Calculated properties

Task: estimate the DFT (PBE) result for IrRhAl2 (space group P4/mmm) (1/1 superlattice).
Answer: electronic DOS in a window of about ±0.4 eV centered on the Fermi energy 0.269 states/eV per atom

Task: estimate the PBE+D4 result for Na (space group P63/mmc).
Answer: electronic DOS in a window of about ±0.4 eV centered on the Fermi energy 0.466 states/eV per atom

Q: What does DFT (PBEsol) give for rock-salt NbC (space group Fm-3m)?
A: The electronic DOS in a window of about ±0.4 eV centered on the Fermi energy is 0.354 states/eV per atom and the Γ-point frequency of the computational cell's topmost phonon branch is 591.5 1/cm.

Task: estimate the r2SCAN meta-GGA result for Pd3Pt2NiSi3 (space group Pm).
Answer: electronic DOS in a window of about ±0.4 eV centered on the Fermi energy 0.227 states/eV per atom

Q: What does DFT-LDA give for the O_N defect in TiTaCN (space group R3m) (x_O = 14.3%) (remark: doubtful: the average over energy may be far from the value at the Fermi level itself, and can even change the other way)?
A: The electronic DOS in a window of about ±0.4 eV centered on the Fermi energy is 0.342 states/eV per atom.

Task: estimate the r2SCAN+rVV10 result for In3Sn (space group I4/mmm) (remark: doubtful: the k-mesh, or the interpolation on it, may be too coarse).
Answer: electronic DOS in a window of about ±0.4 eV centered on the Fermi energy 0.438 states/eV per atom

Task: estimate the rSCAN result for TiNbAlC (space group P-6m2).
Answer: electronic DOS in a window of about ±0.4 eV centered on the Fermi energy 0.321 states/eV per atom

Task: estimate the DFT (PBEsol) result for a freestanding sheet of NbSnPtS6.
Answer: electronic DOS in a window of about ±0.4 eV centered on the Fermi energy 0.335 states/eV per atom

Task: estimate the DFT-LDA result for Nb substituting for Ta (next to 2 Ta and 6 W) in TaW (space group P2/m) (1 in 16).
Answer: electronic DOS in a window of about ±0.4 eV centered on the Fermi energy 0.735 states/eV per atom

Q: What does DFT (PBE) give for Mo6MnSe8 (space group R-3) (remark: doubtful)?
A: The electronic DOS in a window of about ±0.4 eV centered on the Fermi energy is 0.437 states/eV per atom and the spin polarization near the Fermi level is 14.19 %.

Task: estimate the DFT (PBEsol) result for Mg4Ni3AgSb4 (space group P-43m) (remark: doubtful).
Answer: electronic DOS in a window of about ±0.4 eV centered on the Fermi energy 0.360 states/eV per atom

Task: estimate the DFT (PBEsol) result for B2 MgAu (space group Pm-3m).
Answer: electronic DOS in a window of about ±0.4 eV centered on the Fermi energy 0.276 states/eV per atom